At the r²SCAN level, ScIn$_{2}$ (No. 65) shows a unit cell volume (Z = 4) of 270.8 Å³.

According to r²SCAN, Na$_{8}$SnGe$_{7}$O$_{12}$ (No. 146) has a unit cell volume (hexagonal axes) of 1241 Å³ and a number of atoms in the cell of 84.

At the r²SCAN level, Ta$_{3}$C (No. 167) shows a volume of the unit cell (hexagonal axes, 24 atoms) of 362.6 Å³.

According to r²SCAN, CsTlHgS$_{2}$ (No. 13) has a conventional cell volume of 359.9 Å³, a number of atoms in the cell of 10 and a volume per atom of 35.99 Å³.

At the r²SCAN level, Ta$_{2}$Nb$_{3}$As$_{5}$ (No. 166) shows a cell volume (hexagonal axes, 30 atoms) of 548.2 Å³.

At the MACE-MPA-0+D3(BJ) (machine-learned potential) level, ZnSnO$_{2}$ (No. 99) shows a volume of the conventional unit cell (4 atoms) of 66.01 Å³.

According to rVV10, Hg2AtBr3 (Cm) has a cell volume of 824.0 Å³, a number of formula units Z of 4 and a volume per atom of 34.33 Å³.

According to rMS-RPBEl, Ag$_{2}$Al$_{2}$Se$_{3}$S (No. 5) has a unit cell volume (16 atoms) of 387.1 Å³ and a volume per atom of 24.19 Å³.

At the r²SCAN level, 4H-zinc(II) selenide shows a unit cell volume (8 atoms) of 181.9 Å³.

According to r²SCAN, NaSrAs (No. 216) has a unit cell volume (12 atoms) of 373.0 Å³.

According to r²SCAN, Au$_{2}$Al$_{2}$SeS$_{3}$ (No. 1) has a cell volume V of 157.8 Å³, a number of formula units Z of 1 and a volume per atom of 19.72 Å³.

According to r²SCAN, CdZnS2 (P4/mmm) has a unit-cell volume of 73.71 Å³ and a number of atoms in the cell of 4.

According to AM05, Mg$_{4}$LaZn (No. 123) has a volume of the unit cell (6 atoms) of 137.9 Å³.

According to r²SCAN, Pb$_{2}$Mg$_{2}$SSe$_{3}$ (No. 99) has a cell volume V of 198.2 Å³, a number of formula units Z of 1 and a volume per atom of 24.78 Å³.

At the r²SCAN+U level, Fe$_{3}$(AsO$_{4}$)$_{2}$(O$_{2}$)$_{4}$ (No. 1) shows a volume of the unit cell of 283.9 Å³ and a number of formula units Z of 1.

According to PET-OMat-S (machine-learned potential), AgNiS$_{2}$ (No. 194) has a cell volume V (8 atoms) of 143.0 Å³ and a volume per atom of 17.88 Å³.

At the HISS+SOC level, Au2ZnGeTe4 (I-4) shows a cell volume of 468.7 Å³ and a number of atoms in the cell of 16.

According to PBE+U, Sr2Ca2Cr3O10 (I4/mmm) has a volume of the conventional unit cell (Z = 2) of 405.6 Å³.

According to MACE-MPA-0 (machine-learned potential), strontium metaniobate (No. 55) has a volume of the conventional unit cell of 250.9 Å³ and a number of atoms in the cell of 18.

At the GGA-PBE level, CoSeS (P213) shows a cell volume of 182.6 Å³, a number of formula units Z of 4 and a volume per atom of 15.22 Å³.

At the PBE+D3(BJ) level, tungsten disulphide (No. 194) shows a unit cell volume (6 atoms) of 104.4 Å³.

According to r²SCAN, Li$_{7}$GaSi (No. 156) has a volume of the conventional unit cell (Z = 1) of 139.2 Å³.

According to AM05+U, zincblende cadmium selenide has a cell volume V (Z = 4) of 228.3 Å³.

According to GGA-PBE, YSc$_{2}$Al$_{3}$N$_{6}$ (No. 10) has a volume of the unit cell of 133.6 Å³, a number of atoms in the cell of 12 and a volume per atom of 11.13 Å³.

According to GGA-PBEsol, Be$_{2}$GeSiSb$_{4}$ (No. 82) has a volume of the conventional unit cell (16 atoms) of 391.8 Å³.

According to r²SCAN, GdMnSi (No. 129) has a conventional cell volume of 117.8 Å³, a number of formula units Z of 2 and a volume per atom of 19.64 Å³.

According to r²SCAN, HfZr$_{4}$Zn (No. 123) has a unit cell volume of 129.8 Å³, a number of atoms in the cell of 6 and a volume per atom of 21.64 Å³.

At the TM level, Cs2Ni3S4 (Fmmm) shows a cell volume (Z = 4) of 836.1 Å³.

According to WC, LaYMn$_{2}$Al$_{6}$ (No. 225) has a unit-cell volume of 755.8 Å³ and a number of formula units Z of 4.

At the PET-OMat-S (machine-learned potential) level, AlBiS$_{2}$ (No. 13) shows a volume of the conventional unit cell (8 atoms) of 179.4 Å³.

At the optB88-vdW level, chalcopyrite GaAlAs$_{2}$ shows a conventional cell volume of 381.3 Å³ and a number of formula units Z of 4.

According to GGA-PBEsol, Ta$_{4}$NiCo (No. 97) has a cell volume V (Z = 2) of 181.6 Å³ and a volume per atom of 15.13 Å³.